DFT results

CsGaS2-mC16 (C2/c) / r²SCAN+rVV10 and r²SCAN / mean LO phonon frequency ω_LO 22 meV
tetragonal AgIn2PSe2 (I-4m2) / r²SCAN+rVV10 and r²SCAN / mean LO phonon frequency ω_LO 28 meV
Ag2MgSiS4 (I-42m) / r2SCAN / mean LO phonon frequency ω_LO 43 meV
monoclinic Sr4Cu2O7 (P21/c) / r2SCAN / mean LO phonon frequency ω_LO 44 meV
AlSiSe3 (P-31m) / r²SCAN+rVV10 and r²SCAN / mean LO phonon frequency ω_LO 38 meV
La2HfO5 (Pnma) / r2SCAN / mean LO phonon frequency ω_LO 63 meV
monoclinic Ba3YSb3 (C2/c) / r²SCAN+rVV10 and r²SCAN / mean LO phonon frequency ω_LO 17 meV